According to r²SCAN+rVV10, Pd(110) on a NaInSe2(10-14) substrate has a shortest distance across of 2.41 Å and an interface dipole of 0.760 eV.
At the r²SCAN+rVV10 level, Ti2AlC(0001) on an In4Te3(010) substrate shows a shortest distance across of 2.65 Å and an interface dipole of 0.0877 eV.
At the r²SCAN+rVV10 level, Pt3Si(10-1) on a CuBSe2(101) substrate shows a shortest distance across of 2.28 Å and an interface dipole of 0.529 eV.
At the r²SCAN+rVV10 level, ZrN(100) on a GaP(110) substrate shows a shortest distance across of 2.57 Å and an interface dipole of -2.90 eV.